Calculated properties

Task: estimate the r²SCAN+U result for MgMnC2O6 (P2/c).
Answer: atomic volume 10 Å³/atom

Task: estimate the DFT-PBEsol result for ordered Ta0.75Nb0.25C (I4/mmm).
Answer: atomic volume 11 Å³/atom

Task: estimate the DFT-r2SCAN result for Sc3Pd3SbAs2 (P-62m).
Answer: atomic volume 18 Å³/atom

Q: What does r²SCAN+rVV10 give for Sc2OCl (P-3m1)?
A: The atomic volume is 16 Å³/atom.

Task: estimate the DFT-r2SCAN result for K3FeAs2 (Ibam).
Answer: atomic volume 30 Å³/atom

Task: estimate the DFT-r2SCAN result for Be3CaO4 (C2).
Answer: atomic volume 10 Å³/atom

Q: What does DFT-PBEsol give for Tl2CdCl4 (I4/mmm)?
A: The atomic volume is 29 Å³/atom.

Task: estimate the DFT-PBEsol result for Ca3YS4 (I4/mmm).
Answer: atomic volume 22 Å³/atom

Task: estimate the r²SCAN+rVV10 result for MnTl2O4 (P-3m1).
Answer: atomic volume 16 Å³/atom

Task: estimate the DFT-r2SCAN result for Ag7Ti2Li9 (P4mm).
Answer: atomic volume 16 Å³/atom

Task: estimate the PET-OMat-S (machine-learned potential) result for GaTi2C MAX phase.
Answer: atomic volume 14 Å³/atom

Task: estimate the PET-OMAD-S (machine-learned potential) result for CuW (P4/nmm).
Answer: atomic volume 14 Å³/atom